monoclinic Mn₅O₈ (space group C2/m), gap: HSE06, wavelength: 589, thickness: 50 / an independent-particle absorption spectrum (r2SCAN+U, shifted to HSE06's gap) / calculated height of the onset of absorption above the band gap: 0.03 eV / refractive index at 589 nm: 2.69 / birefringence at 589 nm: 0.298
orthorhombic YSiHBrF₃ (space group Cmcm) / an independent-particle absorption spectrum (r2SCAN, shifted to HSE06's gap) / calculated height of the onset of absorption above the band gap: 0.00 eV / birefringence at 589 nm: 0.330 / refractive index at 589 nm: 1.71
monoclinic SnNbO₄ (space group Cm) / an independent-particle absorption spectrum (r2SCAN+rVV10, shifted to HSE06's gap) / calculated height of the onset of absorption above the band gap: 0.42 eV / birefringence at 589 nm: 0.029 / refractive index at 589 nm: 2.51